DFT results

## Al$_{2}$ZnCu$_{4}$Ti (P4/mmm)
HSE06 results
lowest optical phonon at the zone centre (negative if imaginary): 103.9 cm⁻¹

## Mn$_{2}$BaGe$_{2}$ (I4/mmm), (1 0 3) facet
r²SCAN results
surface energy: 0.8 J/m²

## Au$_{3}$AgCa$_{3}$ (Imm2)
r²SCAN results
reflectance (450 nm): 49 %
reflectance (550 nm): 61 %
reflectance (633 nm): 61 %
reflectance (650 nm): 61 %

## KCl(100)/GaSb(110), lattice match 2
r²SCAN+rVV10 with HSE06 band edges results
valence offset (film less substrate): -2.86 eV
conduction offset (film less substrate): 3.12 eV

## ScCaAs (I4/mmm)
r²SCAN results
reflectance (450 nm): 37 %
reflectance (550 nm): 26 %
reflectance (633 nm): 25 %
reflectance (650 nm): 25 %

## C15H10KNO5 (P21)
r²SCAN+rVV10 results
quadrupole coupling size (N): 3.30 MHz
highest NQR line (N): 2.51 MHz

## ordered Ba$_{2}$Ge$_{0.5}$Si$_{0.5}$S$_{4}$ (Pmc2$_{1}$), (1 1 0) facet, terminated by 2 S (out of Ba$_{2}$GeSiS$_{4}$) over Ba$_{2}$GeSiS$_{2}$ (out of Ba$_{2}$GeSiS$_{4}$) and 3 S
r²SCAN+rVV10 results
surface energy: 0.7 J/m²

## CuAlCr4Se8 (F-43m), at 300 K
r²SCAN results
cubic forces at classical thermal displacements percent of harmonic: 17
four phonon percent of heat carrying phonons scattering: 5
tunnelling percent of conductivity: 2

## EuGeRuO$_{6}$ (P312)
r²SCAN results
electron mass (along c): 22 m_e

## β-W(100) on top of AlN(10$\bar{1}$0)
r²SCAN+rVV10 results
shortest distance across: 2.08 Å
interface dipole: 1.36 eV

## Sn$_{3}$Ti$_{5}$Se (P6$_{3}$/mcm)
r²SCAN results
unscreened plasma energy of free electrons: 2.18 eV
least unscreened plasma energy over polarisations: 1.93 eV
lowest plasmon: 17.28 eV
sunlight absorbed by an opaque piece: 47 %
daylight through a 10 nm film: 28 %
width of hyperbolic range: 0.00 eV

## Sn$_{2}$La$_{4}$N (P2$_{1}$/m)
r²SCAN results
electrons per atom (filled shells, La 5d): 1.8
band centre from the Fermi level (filled shells, La 5d): -2.12 eV
electrons per atom (filled shells, La 4f): 0.2
band centre from the Fermi level (filled shells, La 4f): -1.95 eV
electrons per atom (filled shells, Sn 5s): 1.4
band centre from the Fermi level (filled shells, Sn 5s): -6.89 eV